Simulation summary

* cubic aluminum nitride in Fm3̄m, beryllium incorporated on the aluminum sublattice, growth conditions giving the lowest defect formation energy: r²SCAN with HSE06 band edges (remark: further charges may be stable) E_f(q = 0, E_F = E_VBM) 3.06 eV, E_f(q = -1, E_F = E_VBM) 3.37 eV
* trigonal AlO₆SbSn in P3̄1c, dysprosium incorporated on the tin sublattice, growth conditions giving the lowest defect formation energy: r²SCAN with HSE06 band edges (remark: further charges may be stable) E_f(q = 0, E_F = E_VBM) 2.00 eV, E_f(q = -1, E_F = E_VBM) 3.17 eV